Calculated properties

CaMnO₆Sr₃ (112̄0) surface (R3̄c, No. 167), outermost layer 2 Sr, subsurface 2 O by r2SCAN+U → site-projected magnetic moment of the outermost Mn atoms 2.63 Bohr magnetons